First-principles data

We ran r2SCAN with HSE06 band edges on P vacancy in LaSi2P6 (Cmc21) (site 4a at 0 0.08 0.72) and found that its zero-phonon energy for electron capture at a centre of charge -1 is 0.75 eV and its classical activation energy for non-radiative electron capture by a centre of charge -1 is 0.00 eV.

We ran r2SCAN+rVV10 on amorphous zirconium hafnium barium oxynitride (Zr0.54Hf0.38Ba0.08O0.768N0.768) (remark: a learned potential made the glass) and found that its mass density is 7.19 g cm⁻³.

We ran r2SCAN on monoclinic NaTlBaO3 (C2/c, no. 15) and found that its d_NN(Tl–O) is 2.15 Å, its d_NN(Na–O) is 2.29 Å and its d_NN(Ba–O) is 2.82 Å.

We ran HSE06 with spin–orbit coupling on InAs0.6875P0.3125/GaAs0.125P0.125Sb0.75 on InP(110) and found that its conduction band step from InAs0.6875P0.3125 to GaAs0.125P0.125Sb0.75 is 0.664 eV, its valence band step from GaAs0.125P0.125Sb0.75 to InAs0.6875P0.3125 is -0.587 eV, its calculated band gap E_g of InAs0.6875P0.3125 is 0.660 eV and its calculated band gap E_g of GaAs0.125P0.125Sb0.75 is 0.737 eV.

When orthorhombic distrontium stannate (Pbam, no. 55) is calculated with r2SCAN, the Fröhlich α (electrons) is 1.76, the electron polaron binding energy is 108 meV, the conduction-band polaron mass is 0.53 mₑ, the Fröhlich coupling constant α for holes is 6.60 and the averaged LO-phonon energy E_LO is 60 meV.

When trigonal U2PH2Se (P-3m1, no. 164) is calculated with r2SCAN, the net magnetization is 0.00 μB/atom.

We ran r2SCAN+rVV10 with HSE06 band edges on a substitutional tin impurity at the antimony site (Sn_Sb) in triclinic Rb2Sb2Se3S (P1, no. 1) (1a site at x = 0.73, y = 0.26, z = 0.47, growth conditions giving the lowest defect formation energy) and found that its defect formation enthalpy with the Fermi energy at midgap is 0.36 eV.

When the LaAlO3/CaSn0.75Ge0.25O3 heterojunction on LaAlO3(001) is calculated with a dielectric-dependent hybrid with spin–orbit coupling, the valence band step from CaSn0.75Ge0.25O3 to LaAlO3 is 0.440 eV, the calculated band gap E_g of LaAlO3 is 5.680 eV and the calculated band gap E_g of CaSn0.75Ge0.25O3 is 5.174 eV.

We ran r2SCAN with spin–orbit coupling on mobile electrons in tetragonal germanium ditelluride (I-42d, no. 122) (remark: The undoped crystal's own electrons and holes change the coefficient by 10 μV/K or more up to 10¹⁹ per cm³ at 600 K and up to 10¹⁹ at 900 K, and the second set's often at heavier doping and lower temperature too. Those values hang on the gap, and on giving electrons and holes the same relaxation time. r2SCAN usually makes a gap too narrow. HSE06 gives these bands a gap of 0.61 eV) and found that its absolute Seebeck coefficient S(T = 300 K) at doping level N = 1e+18 cm⁻³ is -432 uV/K, its absolute Seebeck coefficient S(T = 300 K) at doping level N = 1e+19 cm⁻³ is -246 uV/K, its absolute Seebeck coefficient S(T = 300 K) at doping level N = 1e+20 cm⁻³ is -87 uV/K and its absolute Seebeck coefficient S(T = 300 K) at doping level N = 1e+21 cm⁻³ is -23 uV/K.

We ran r2SCAN+rVV10 on monoclinic Tl3Y2PuTe6 (C2/m, no. 12) and found that its energy above the convex hull is 0.0 meV per atom, its cohesive energy of the solid is 4.05 eV/atom, its ρ is 7.21 g cm⁻³ and its formation energy per atom including spin-orbit coupling is -1.132 eV/atom.

We ran r2SCAN with spin–orbit coupling on mobile electrons in rhombohedral caesium bromate (R3m, no. 160) and found that its peak τ-scaled power factor σS²/τ at 300 K is 6.7 ×10¹⁰ W/(m K² s), its peak τ-scaled power factor σS²/τ at 600 K is 24 ×10¹⁰ W/(m K² s) and its peak τ-scaled power factor σS²/τ at 900 K is 45 ×10¹⁰ W/(m K² s).

We ran PBEsol on a neutral arsenic monovacancy (V_As) in orthorhombic GaAlNAs (P2221, no. 17) (32-atom simulation cell, with respect to the elemental phases) and found that its defect formation energy is -0.37 eV.